First-principles data

crystal & symmetry & functional & remark & result \\
\hline
NbMoS$_3$ & P2$_1$/m & SCAN & - & cell volume V 173.4 Å³; number of atoms in the cell 10; volume per atom 17.34 Å³ \\
Re$_2$O$_7$ (rhenium(VII) oxide) & P2$_1$2$_1$2$_1$ & PBE+D3 & D3 may have made this false & cell volume V (72 atoms) 1075 Å³; volume per atom 14.93 Å³ \\
Ti$_4$MoCu$_3$ & P4/mmm & EAM (force field) & - & cell volume V (8 atoms) 121.9 Å³ \\
Co$_2$PtNi & I4/mmm & HSE06 & - & cell volume V 103.6 Å³; number of atoms in the cell 8 \\
PdAuCu$_4$Al$_6$ & I4/mmm & r2SCAN & - & cell volume V 327.1 Å³; number of formula units Z 2 \\
Ga2PSb & P3m1 & PET-OMat-S (machine-learned potential) & - & cell volume V 202.4 Å³; number of formula units Z 2 \\
TiSiO4 & I-4m2 & WC & - & cell volume V (Z = 2) 121.2 Å³; volume per atom 10.10 Å³ \\
LuInV$_2$O$_8$ & I$\bar{4}$ & PBEsol & - & cell volume V 265.2 Å³; number of formula units Z 2 \\